{"formula": "KSbCuO3", "sg": "Imm2", "xc": "PBE", "unit cell volume (Z = 2) [Å³]": 176.8}
{"formula": "TiMnP", "sg": "P-62m", "xc": "r²SCAN", "unit cell volume [Å³]": 115.6, "number of formula units Z": 3}
{"formula": "MgIrZn", "sg": "I4mm", "xc": "r²SCAN", "unit cell volume (6 atoms) [Å³]": 88.89, "volume per atom [Å³]": 14.81}
{"formula": "Y2MgN", "sg": "Cmcm", "xc": "r²SCAN", "unit cell volume [Å³]": 341.3, "number of atoms in the cell": 16}
{"formula": "Ca4MgCdP2As2", "sg": "Cm", "xc": "vdW-DF", "unit cell volume [Å³]": 519.9, "number of formula units Z": 2, "volume per atom [Å³]": 26.00}
{"formula": "CaPbZr2O6", "sg": "Imm2", "xc": "HSE06", "unit cell volume (20 atoms) [Å³]": 270.8}
{"formula": "Ta3Sb", "sg": "Pm-3m", "xc": "BEEF-vdW", "unit cell volume (4 atoms) [Å³]": 75.03}
{"formula": "Cs5PdAuO2", "sg": "P4/mmm", "xc": "r2SCAN+rVV10", "unit cell volume (Z = 1) [Å³]": 321.0}
{"formula": "MgLaIrGe2", "sg": "I-4m2", "xc": "HSE06", "unit cell volume (10 atoms) [Å³]": 195.2, "volume per atom [Å³]": 19.52}
{"formula": "TiTaCo4Ni2", "sg": "Pmm2", "xc": "EAM (force field)", "unit cell volume [Å³]": 98.62, "number of atoms in the cell": 8, "volume per atom [Å³]": 12.33}
{"formula": "In2Ti2O7", "sg": "Fd-3m", "xc": "HSE06", "unit cell volume [Å³]": 975.0, "number of formula units Z": 8}
{"formula": "Ge4Sn3Si3C6", "sg": "Cm", "xc": "PET-MAD-S 1.6 (machine-learned potential)", "unit cell volume [Å³]": 484.6, "number of atoms in the cell": 32, "volume per atom [Å³]": 15.14}
{"formula": "Hg5SeTe4", "sg": "I-4", "xc": "PBEsol", "unit cell volume (20 atoms) [Å³]": 668.1}
{"formula": "Ta2Co13Ni8B6", "sg": "Fm-3m", "xc": "r²SCAN", "unit cell volume (Z = 4) [Å³]": 1143, "volume per atom [Å³]": 9.850}
{"formula": "Li2PbF6", "sg": "P-31m", "xc": "PBE", "unit cell volume (9 atoms) [Å³]": 108.0, "volume per atom [Å³]": 12.00}
{"formula": "Ni2Cu3Al3", "sg": "P-62m", "xc": "MACE-MPA-0 (machine-learned potential)", "unit cell volume (Z = 1) [Å³]": 101.0}